Calculated properties

When inverse Heusler Mn2NiGa in F-43m is calculated with r2SCAN meta-GGA, the frequency of the lowest Γ-point optical mode (negative values denote imaginary frequencies) is 150.7 cm^-1.

When AgLi2PS4 in I-42m (+6.75% shear strain between [100] and [001]) is calculated with PET-OMat-S (machine-learned potential), the frequency of the lowest Γ-point optical mode (negative values denote imaginary frequencies) is 53.72 cm^-1.